Ba-Pd-Zn-Sn compound Ba2Pd4ZnSn3 (#115) | r2SCAN | imaginary part of the interband dielectric function at 0.5 eV: 73 | imaginary part of the interband dielectric function at 0.75 eV: 48 | imaginary part of the interband dielectric function at 1 eV: 31 | imaginary part of the interband dielectric function at 1.25 eV: 21 | imaginary part of the interband dielectric function at 1.5 eV: 17 | imaginary part of the interband dielectric function at 2 eV: 12
Zr-Mn-Ag compound Zr2MnAg (#123) | r2SCAN | imaginary part of the interband dielectric function at 3 eV: 12 | imaginary part of the interband dielectric function at 5 eV: 6.5
As8Se9 (#166) | r²SCAN+rVV10 | imaginary part of the interband dielectric function at 0.5 eV: 11 | imaginary part of the interband dielectric function at 0.75 eV: 8.1 | imaginary part of the interband dielectric function at 1 eV: 13 | imaginary part of the interband dielectric function at 1.25 eV: 21 | imaginary part of the interband dielectric function at 1.5 eV: 26 | imaginary part of the interband dielectric function at 2 eV: 38
Li-Sm-Sn compound LiSmSn (#186) | r2SCAN | imaginary part of the interband dielectric function at 0.5 eV: 14 | imaginary part of the interband dielectric function at 0.75 eV: 16 | imaginary part of the interband dielectric function at 1 eV: 18 | imaginary part of the interband dielectric function at 1.25 eV: 17 | imaginary part of the interband dielectric function at 1.5 eV: 19 | imaginary part of the interband dielectric function at 2 eV: 19
BGeTa2 (#194) | r2SCAN | imaginary part of the interband dielectric function at 0.5 eV: 19 | imaginary part of the interband dielectric function at 0.75 eV: 19 | imaginary part of the interband dielectric function at 1 eV: 19 | imaginary part of the interband dielectric function at 1.25 eV: 19 | imaginary part of the interband dielectric function at 1.5 eV: 19 | imaginary part of the interband dielectric function at 2 eV: 17
Y6PtAu5 (Immm) | r2SCAN | imaginary part of the interband dielectric function at 3 eV: 6.4 | imaginary part of the interband dielectric function at 5 eV: 8.1
Y-Ag-Zn compound YAgZn2 (#225) | r2SCAN | imaginary part of the interband dielectric function at 0.5 eV: 20 | imaginary part of the interband dielectric function at 0.75 eV: 29 | imaginary part of the interband dielectric function at 1 eV: 30 | imaginary part of the interband dielectric function at 1.25 eV: 25 | imaginary part of the interband dielectric function at 1.5 eV: 21 | imaginary part of the interband dielectric function at 2 eV: 13
Sc-Hf-Zr compound Sc5HfZr2 (#55) | r2SCAN | imaginary part of the interband dielectric function at 3 eV: 11 | imaginary part of the interband dielectric function at 5 eV: 5.6
V2Ni5Ir2 (P-1) | r2SCAN | imaginary part of the interband dielectric function at 3 eV: 22 | imaginary part of the interband dielectric function at 5 eV: 6.9
La-Rh-Al compound LaRh2Al2 (#139) | r2SCAN | imaginary part of the interband dielectric function at 0.5 eV: 85 | imaginary part of the interband dielectric function at 0.75 eV: 61 | imaginary part of the interband dielectric function at 1 eV: 40 | imaginary part of the interband dielectric function at 1.25 eV: 27 | imaginary part of the interband dielectric function at 1.5 eV: 21 | imaginary part of the interband dielectric function at 2 eV: 18
Ti2Ni3Si (P63/mmc) | r2SCAN | imaginary part of the interband dielectric function at 3 eV: 15 | imaginary part of the interband dielectric function at 5 eV: 7.3
Zr-Ru-Ir compound Zr6RuIr5 (#10) | r2SCAN | imaginary part of the interband dielectric function at 0.5 eV: 59 | imaginary part of the interband dielectric function at 0.75 eV: 46 | imaginary part of the interband dielectric function at 1 eV: 32 | imaginary part of the interband dielectric function at 1.25 eV: 32 | imaginary part of the interband dielectric function at 1.5 eV: 28 | imaginary part of the interband dielectric function at 2 eV: 23
Ca2IrCu3Ge4 (calcium iridium copper germanide) (#115) | r2SCAN | imaginary part of the interband dielectric function at 0.5 eV: 48 | imaginary part of the interband dielectric function at 0.75 eV: 33 | imaginary part of the interband dielectric function at 1 eV: 36 | imaginary part of the interband dielectric function at 1.25 eV: 36 | imaginary part of the interband dielectric function at 1.5 eV: 22 | imaginary part of the interband dielectric function at 2 eV: 9.6
Ca-Pd-Cd compound Ca2Pd2Cd (#71) | r2SCAN | imaginary part of the interband dielectric function at 0.5 eV: 41 | imaginary part of the interband dielectric function at 0.75 eV: 30 | imaginary part of the interband dielectric function at 1 eV: 21 | imaginary part of the interband dielectric function at 1.25 eV: 12 | imaginary part of the interband dielectric function at 1.5 eV: 10 | imaginary part of the interband dielectric function at 2 eV: 9.8
La2IrPdC (lanthanum iridium palladium carbide) (#123) | r2SCAN | imaginary part of the interband dielectric function at 3 eV: 8.8 | imaginary part of the interband dielectric function at 5 eV: 8.9
RuSe (ruthenium selenide) (#129) | r²SCAN+rVV10 | imaginary part of the interband dielectric function at 0.5 eV: 6.0 | imaginary part of the interband dielectric function at 0.75 eV: 6.4 | imaginary part of the interband dielectric function at 1 eV: 8.4 | imaginary part of the interband dielectric function at 1.25 eV: 8.2 | imaginary part of the interband dielectric function at 1.5 eV: 8.5 | imaginary part of the interband dielectric function at 2 eV: 18